Computed values

Br5Cl5Cs2Sn4 (Cm)
functional: PET-OMAD-S (machine-learned potential)
cell volume (32 atoms): 1003 Å³

GaNi2Sb (Pmn2_1)
functional: PBE
cell volume: 126.4 Å³
number of formula units Z: 2

Fe23O33 (C2/m)
functional: r2SCAN+U
cell volume: 1338 Å³
number of atoms in the cell: 112
volume per atom: 11.95 Å³

LaSr3Pd (I4mm)
functional: r2SCAN+SOC
cell volume: 444.0 Å³
number of formula units Z: 2